Q: What does r2SCAN give for Fe substituting for Sn in ilmenite CdSnO3 (R-3) (1 in 8) (remark: doubtful)?
A: The calculated widest band gap in the vicinity of the Fermi level is 1.216 eV and the calculated E_LUMO − E_HOMO is 0.000 eV.
In experiments on undoped CdSnO3 (ilmenite, R-3), the band gap is 3.07 eV.

Task: estimate the r2SCAN result for LaMg2Ru (Cmcm).
Answer: interband ε2 at 0.5 eV 81, interband ε2 at 0.75 eV 36, interband ε2 at 1 eV 24, interband ε2 at 1.25 eV 26, interband ε2 at 1.5 eV 22 and interband ε2 at 2 eV 18

Q: What does r2SCAN give for YPt2Sn (P6_3/mmc, #194)?
A: The ρ (I ∥ a) at 300 K is 13 uOhm cm and the c-axis resistivity at 300 K is 40 uOhm cm.

Q: What does HSE06 give for BaSn2Ge2 (I4/mmm, #139)?
A: The softest optical mode frequency at q = 0 (negative if unstable) is 59.19 cm^-1.

Task: estimate the r2SCANh result for hexagonal InGaO3 (P63/mmc).
Answer: magnetization M 0.0 Bohr magnetons per atom

Task: estimate the r2SCAN result for tetragonal Na3PO4 (for T = 300 K).
Answer: lattice component of thermal conductivity (κl) 1.0 W/m·K, κ_lat without phonon-isotope scattering 1.0 W/m·K, lattice thermal conductivity at a grain size of 100 nm 1.0 W/m·K, phononic thermal diffusivity 0.40 mm²/s and CV per unit volume 2.52 MJ/(m³ K)

Task: estimate the r2SCAN result for LaY2Pt9 (R-3m, #166).
Answer: interband ε2 at 3 eV 15 and interband ε2 at 5 eV 6.4

Task: estimate the HSE06 + spin-orbit coupling result for LaRhC2 (P4_1, #76).
Answer: ratio of a-axis electrical conductivity to relaxation time at 300 K without doping 0.14 ×10¹⁸ per Ω m s, ratio of a-axis electrical conductivity to relaxation time at 600 K without doping 2.3 ×10¹⁸ per Ω m s, ratio of a-axis electrical conductivity to relaxation time at 900 K without doping 7.0 ×10¹⁸ per Ω m s, σc/τ (undoped, 300 K) 0.045 ×10¹⁸ per Ω m s, σc/τ (undoped, 600 K) 0.61 ×10¹⁸ per Ω m s and σc/τ (undoped, 900 K) 1.5 ×10¹⁸ per Ω m s

Q: What does r2SCAN+U give for Ca2AlMoO5 (Cc, #9)?
A: The calculated electronic band gap is 2.2 eV.

Task: estimate the r2SCAN result for Y2Zn2Sn (Cmmm, #65).
Answer: plasma frequency ωp 4.18 eV, root mean square (RMS) electron velocity on the Fermi surface 4.77 ×10⁵ m/s, product of resistivity and mean free path 14.6 ×10⁻¹⁶ Ω m², lowest plasma frequency ωp 3.23 eV, Drude plasma energy (maximum over directions) 5.29 eV and ρλ product along the best axis 9.30 ×10⁻¹⁶ Ω m²

Q: What does HSE06 + spin-orbit coupling give for electron carriers in SrV2O6 (C222, #21)?
A: The S at carrier concentration 1e+18 cm⁻³ and T = 300 K is -672 uV/K, the S at carrier concentration 1e+19 cm⁻³ and T = 300 K is -474 uV/K, the S at carrier concentration 1e+20 cm⁻³ and T = 300 K is -282 uV/K and the S at carrier concentration 1e+21 cm⁻³ and T = 300 K is -120 uV/K.

Task: estimate the r2SCAN result for SrZnGa (Imm2, #44).
Answer: shortest Zn–Ga bond length 2.67 Å, shortest Sr–Ga bond length 3.19 Å and shortest Sr–Zn bond length 3.23 Å

Q: What does r2SCAN give for HfAuSi (C2/m, #12)?
A: The worst-axis ρ0λ is 26.5 ×10⁻¹⁶ Ω m².

Task: estimate the r2SCAN+rVV10 result for Ni2SbTe2 (P6_3/mmc, #194).
Answer: vib. free energy (50 K) 26 meV per atom, vib. free energy (100 K) 22 meV per atom, vib. free energy (200 K) 0.0 meV per atom, vib. free energy (298 K) -33 meV per atom, vib. free energy (600 K) -177 meV per atom and vib. free energy (1000 K) -429 meV per atom

Task: estimate the r2SCAN result for TiTe (P-6m2, #187).
Answer: worst-axis ρ0λ 104 ×10⁻¹⁶ Ω m²

Q: What does r2SCAN+rVV10 with HSE06 band edges give for a missing antimony atom (v_Sb) in YSbS3 (P2_1/m, #11) (in the growth limit that most favours this defect)?
A: The E_f(q = +3, EF = E_VBM) is 1.47 eV, the E_f(q = +1, EF = E_VBM) is 0.91 eV, the E_f(q = 0, EF = E_VBM) is 1.92 eV, the E_f(q = -1, EF = E_VBM) is 2.30 eV and the E_f(q = -3, EF = E_VBM) is 3.05 eV.